* Pd3Ge4 in R-3m, rhombohedral: DFT (r2SCAN) real part of the dielectric function at 633 nm -7.2, imaginary part of the dielectric function at 633 nm 18
* PdGeS3 in C2/m, monoclinic: rev-vdW-DF2 average volume per atom 22 Å3/atom
* Ca7Ge6 in Pnma, orthorhombic: DFT (r2SCAN) bulk modulus B0 46 GPa
* LaPt6B2 in P6/mmm, hexagonal: DFT (r2SCAN) Im ε_inter at ħω = 0.5 eV 35, Im ε_inter at ħω = 0.75 eV 24, Im ε_inter at ħω = 1 eV 16, Im ε_inter at ħω = 1.25 eV 13, Im ε_inter at ħω = 1.5 eV 17, Im ε_inter at ħω = 2 eV 17
* La3PdN in P2/m, monoclinic: r²SCAN+rVV10 plasma frequency 2.05 eV, r.m.s. Fermi speed 2.84 ×10⁵ m/s, product of resistivity and mean free path 34.7 ×10⁻¹⁶ Ω m², lowest plasma frequency ωp 1.41 eV, maximum plasma frequency 2.62 eV, ρ × λ (best axis) 21.5 ×10⁻¹⁶ Ω m²
* Ca2Zn(BO3)2 in C2/m, monoclinic: DFT (r2SCAN) mass per unit volume 3.81 g/cm3
* NiCu5Zn4 in P4/mmm, tetragonal: DFT (r2SCAN) Ni magnetic moment 0.27 μB
* BaSrCaWO6 in P222, orthorhombic: DFT (r2SCAN) electron effective mass along the b axis 0.95 mₑ, me*[100] 1.1 mₑ, conduction-band effective mass along c 1.6 mₑ
* Ni3Si in contact with Si(111), with interfacial Ge: DFT (r2SCAN) interfacial energy γ 0.60 J m-2
* LaFeO4 in I41/amd, tetragonal: r²SCAN+U B/G 3.72, longitudinal wave velocity 5.47 km/s, vt 2.43 km/s, mean acoustic wave velocity 2.74 km/s, TD 331 K, minimal lattice thermal conductivity (k_min) 0.94 W/mK
* RbK2ReO4 in I-4, +0.8% biaxial strain in the (001) plane: r²SCAN+rVV10 energy difference ΔE with respect to the unstrained lattice 0.624 meV atom⁻¹, mean biaxial stress (tension positive) 0.708 GPa
* Ag4Zn2In in P1, triclinic: DFT (r2SCAN) average partial charge on silver by Bader partitioning -0.18 e, average partial charge on zinc by Bader partitioning 0.19 e, average partial charge on indium by Bader partitioning 0.34 e